According to r²SCAN with HSE06 band edges, a dysprosium substitutional on rubidium in Rb₂SbB₃O₈ in P2₁/c (4e site, x = 0.21, y = 0.1, z = 0.42, in the growth limit that most favours the defect) (remark: further charges may be stable) has a formation energy with Fermi level in mid gap of 2.67 eV.
According to r²SCAN+rVV10 with HSE06 band edges, a hydrogen interstitial in ordered CuAlTe₁.₅S₀.₅ in C2 (defect formation energy minimized over growth conditions) has a formation energy with Fermi level in mid gap of 1.27 eV.
At the r²SCAN+rVV10 with HSE06 band edges level, a tin interstitial in 1T-tin diselenide (defect formation energy minimized over growth conditions) (remark: further charges may be stable) shows a formation energy with Fermi level in mid gap of 0.22 eV.
At the r²SCAN with HSE06 band edges level, a chromium substitutional on silicon in α-silicon nitride (6c position, (x, y, z) = (0.08, 0.51, 0), growth chemical potentials minimizing the defect's E_form) shows a formation energy with Fermi level in mid gap of 1.66 eV.
At the r²SCAN+rVV10 with HSE06 band edges level, a fluorine substitutional on tellurium in ordered Mg₀.₅Zn₀.₅Te in P-4m2 (defect formation energy minimized over growth conditions) shows a formation energy with Fermi level in mid gap of 1.57 eV.
According to r²SCAN with HSE06 band edges, a nickel substitutional on calcium in alpha-calcium silicon nitride (8c position, (x, y, z) = (0.24, 0.51, 0.57), growth chemical potentials minimizing the defect's E_form) (remark: further charges may be stable) has a formation energy with Fermi level in mid gap of 1.42 eV.
According to r²SCAN with HSE06 band edges, a hydrogen interstitial in strontium tantalum nitride (Sr₂TaN₃) in C2/c (defect formation energy minimized over growth conditions) has a formation energy with Fermi level in mid gap of 0.64 eV.
At the r²SCAN+rVV10 with HSE06 band edges level, antisite bismuth on the scandium sublattice in bismuth scandium sulfide (BiScS₃) in P2₁/m (defect formation energy minimized over growth conditions) (remark: further charges may be stable) shows a formation energy with Fermi level in mid gap of 0.24 eV.